First-principles data

Q: What does r2SCAN+rVV10 give for Sc2RhZn (P4/mmm)?
A: The unit-cell volume is 69.35 Å³ and the number of atoms in the cell is 4.

Task: estimate the r²SCAN result for BeHfF6 (I-4).
Answer: unit cell volume 194.2 Å³, number of formula units Z 2 and volume per atom 12.14 Å³

Task: estimate the PET-MAD-S 1.6 (machine-learned potential) result for orthorhombic Na2In3Sn2Pb (Pmmm).
Answer: cell volume V 209.2 Å³ and number of formula units Z 1

Task: estimate the r²SCAN result for WTeO6 (P4/mmm).
Answer: cell volume 107.9 Å³ and number of formula units Z 1